We ran DFT (r2SCAN) on monoclinic Ca<sub>8</sub>PtIn<sub>2</sub> (No. 12) and found that its unit cell volume is 693.9 Å³ and its number of atoms in the cell is 22.
When tetragonal Mg<sub>4</sub>PdSn (No. 97) is calculated with DFT-PBEsol, the unit cell volume (12 atoms) is 250.8 Å³.